Computed values

compound & symmetry & method & result \\
\hline
Cu2Pt2NiAl5 & Amm2 & SevenNet-0 (machine-learned potential) & unit cell volume (Z = 2) 275.0 Å³ \\
CuTl2PSe2 & I-4m2 & r²SCAN & conventional cell volume 316.5 Å³; number of formula units Z 2 \\
Li6TeO6 & R-3 & GGA-PBE & cell volume V (hexagonal axes, 39 atoms) 411.5 Å³ \\
TiV5 & P2/m & GGA-PBEsol & unit cell volume (Z = 1) 81.05 Å³; volume per atom 13.51 Å³ \\
Dy2Rh6B & Fm-3m & r²SCAN & conventional cell volume (36 atoms) 540.7 Å³ \\
ordered GaTe0.5Se0.5 & R3m & DFT-LDA & volume of the unit cell (hexagonal axes) 313.9 Å³; number of atoms in the cell 12 \\
LiFe3Te4 & P-43m & r²SCAN & cell volume V (8 atoms) 229.0 Å³; volume per atom 28.63 Å³ \\
Rb2AgVS4 & Fddd & revPBE & cell volume V (64 atoms) 2066 Å³; volume per atom 32.28 Å³ \\
RbLi2PS4 & I-42m & HSEsol & unit-cell volume 348.8 Å³; number of formula units Z 2; volume per atom 21.80 Å³ \\
ordered Cd0.5Zn0.5Te & I-42d & r²SCAN & volume of the conventional unit cell 509.9 Å³; number of atoms in the cell 16; volume per atom 31.87 Å³ \\
Nb4Se7S & R3m & r2SCAN+D3(BJ)-ATM & unit cell volume (hexagonal axes) 794.4 Å³; number of formula units Z 3 \\
LiO3 & Imm2 & r²SCAN & conventional cell volume (Z = 2) 73.92 Å³; volume per atom 9.240 Å³ \\
Tl2MnBr2Cl4 & I4/mmm & GGA-PBEsol & cell volume (Z = 2) 460.6 Å³ \\
HfW3O8 & Pmmm & GGA-PBEsol & conventional cell volume (Z = 1) 136.9 Å³ \\
LiAu3Sn4 & P63mc & GGA-PBE & volume of the conventional unit cell (Z = 2) 381.1 Å³ \\
Zr2Ga & I4/mcm & vdW-DF3-opt2 & unit-cell volume (12 atoms) 240.2 Å³ \\
CsLaO2 & R3m & DFT-LDA & conventional cell volume (hexagonal axes, Z = 3) 238.9 Å³ \\
CdBiSeS & R3m & WC & conventional cell volume (hexagonal axes) 294.5 Å³; number of formula units Z 3; volume per atom 24.54 Å³ \\
SrAlB2O6 & R-3 & r²SCAN & volume of the conventional unit cell (hexagonal axes, 30 atoms) 325.5 Å³ \\
Rb2CaPuO6 & Fm-3m & r²SCAN & cell volume V 644.0 Å³; number of formula units Z 4 \\
Ba4LiZn & P4/mmm & r²SCAN & unit cell volume 282.5 Å³; number of formula units Z 1 \\
Bi2Se5 & Pmmn & r2SCAN+D4 & volume of the unit cell 455.0 Å³; number of formula units Z 2 \\
zinc-blende ZnS & F-43m & CHGNet 0.3.0 (machine-learned potential) & unit cell volume (Z = 4) 161.7 Å³ \\
Cu24OTe16 & Pmm2 & r²SCAN & cell volume V 784.3 Å³; number of formula units Z 1 \\